Calculated properties

| crystal | symmetry | functional | result |
|---|---|---|---|
| SbSeI | Pnma, no. 62 | PBE+D3 | cell volume V 369.5 Å³; number of formula units Z 4 |
| K2TlAsF6 | R3, no. 146 | PBEsol | cell volume V (hexagonal axes, 30 atoms) 563.1 Å³; volume per atom 18.77 Å³ |
| Lu4NbV3Si4 | I-42m, no. 121 | SevenNet-l3i5 (machine-learned potential) | cell volume V (24 atoms) 451.3 Å³ |
| CdZn3SeTe3 | Amm2, no. 38 | HSE06 | cell volume V (16 atoms) 462.9 Å³ |
| SbSe2 | P-3m1, no. 164 | r2SCAN+rVV10 | cell volume V 79.62 Å³; number of formula units Z 1; volume per atom 26.54 Å³ |
| InGaScAsS3 | Cm, no. 8 | SCAN+rVV10 | cell volume V 360.8 Å³; number of formula units Z 2 |
| NaZnAl | Imma, no. 74 | r2SCAN | cell volume V (Z = 4) 229.6 Å³ |
| Na2In2GeSe6 | Cc, no. 9 | PBEsol | cell volume V (44 atoms) 1258 Å³ |
| LaEuCuO4 | I4mm | r2SCAN | cell volume V 190.5 Å³; number of formula units Z 2 |
| TaCu2 | I4/mmm, no. 139 | r2SCAN+SOC | cell volume V 82.07 Å³; number of formula units Z 2 |
| Y2In3Al3 | Pmmm, no. 47 | LDA | cell volume V 164.7 Å³; number of formula units Z 1 |
| LaRuNi | Imma, no. 74 | r2SCAN+SOC | cell volume V (12 atoms) 210.5 Å³ |
| CaAsP | Cc, no. 9 | r2SCAN | cell volume V 274.4 Å³; number of formula units Z 4; volume per atom 22.87 Å³ |
| orthorhombic Ca2Sn | - | r2SCAN | cell volume V (Z = 4) 383.0 Å³; volume per atom 31.92 Å³ |
| tetragonal CuFe2O4 | I41/amd, no. 141 | r2SCAN+U | cell volume V 297.4 Å³; number of formula units Z 4; volume per atom 10.62 Å³ |
| La2B3C5 | Amm2, no. 38 | r2SCAN | cell volume V 228.0 Å³; number of formula units Z 2; volume per atom 11.40 Å³ |
| NaCu4P3 | R-3m, no. 166 | MACE-MPA-0 (machine-learned potential) | cell volume V (hexagonal axes) 398.9 Å³; number of atoms in the cell 24; volume per atom 16.62 Å³ |
| LaCa4Mg | P4/mmm | PBEsol | cell volume V (Z = 1) 217.1 Å³ |
| YCu2Ge2 | I4/mmm | r2SCAN | cell volume V 166.9 Å³; number of atoms in the cell 10 |
| Cs3CuO3 | P63/m, no. 176 | r2SCAN+rVV10 | cell volume V (14 atoms) 355.7 Å³ |
| Y2CoO4 | I4/mmm, no. 139 | PBE | cell volume V 166.7 Å³; number of formula units Z 2; volume per atom 11.91 Å³ |
| LiO | P42/mmc, no. 131 | PBEsol | cell volume V 41.44 Å³; number of atoms in the cell 4; volume per atom 10.36 Å³ |
| YNiIr2Si2 | Imma | r2SCAN | cell volume V 363.1 Å³; number of formula units Z 4 |
| ZrNi4Ge2 | P42/mnm | r2SCAN | cell volume V (14 atoms) 184.4 Å³; volume per atom 13.17 Å³ |
| CoCO3 | R-3c | r2SCAN | cell volume V (hexagonal axes, 30 atoms) 277.6 Å³; volume per atom 9.252 Å³ |
| Si3GeO8 | P-4m2, no. 115 | MACE-MPA-0 (machine-learned potential) | cell volume V 218.7 Å³; number of atoms in the cell 12 |
| Zr6Sn2Ge | P-62m, no. 189 | r2SCAN | cell volume V 198.9 Å³; number of formula units Z 1 |
| CoVAl | I4mm, no. 107 | MACE-MPA-0 (machine-learned potential) | cell volume V 74.63 Å³; number of formula units Z 2; volume per atom 12.44 Å³ |
| MgZnIn | P-62m, no. 189 | HSE06 | cell volume V (9 atoms) 184.3 Å³ |
| Zr4S7Se | Cm, no. 8 | r2SCAN+D3(BJ) | cell volume V 555.3 Å³; number of atoms in the cell 24; volume per atom 23.14 Å³ |
| Ge2Sn2STe3 | P4/mmm, no. 123 | PBEsol | cell volume V 213.2 Å³; number of formula units Z 1; volume per atom 26.65 Å³ |
| Y6Sb3TeSe2 | C2/m, no. 12 | r2SCAN | cell volume V 668.9 Å³; number of formula units Z 2 |